First-principles data

compound & symmetry & theory & absolute Raman scattering efficiency of the strongest line [×10⁻⁹ per cm per sr] & spectrally integrated Raman efficiency (all bands) [×10⁻⁹ per cm per sr] \\
\hline
L12 MnNi3 & Pm-3m & r2SCAN & 0 & 0 \\